Calculated properties

Compound	Symmetry	System	Method	900 K Seebeck coefficient when doped to 1e+18 carriers per cubic centimeter [uV/K]	900 K Seebeck coefficient when doped to 1e+19 carriers per cubic centimeter [uV/K]	900 K Seebeck coefficient when doped to 1e+20 carriers per cubic centimeter [uV/K]	900 K Seebeck coefficient when doped to 1e+21 carriers per cubic centimeter [uV/K]
PtIn₆Si₂O₉	Fm3̄m, cubic	valence-band holes	HSE06 with spin–orbit coupling	808	609	411	211
Sn₃SeS₃	P2₁/m, monoclinic	conduction electrons	HSE06 with spin–orbit coupling	13	-48	-228	-117
InGa₂AlS₆	C2/c, monoclinic	valence-band holes	r2SCAN with spin–orbit coupling	764	566	367	168
LiBiPd₂O₄	P4/nmm, tetragonal	valence-band holes	HSE06 with spin–orbit coupling	641	443	252	103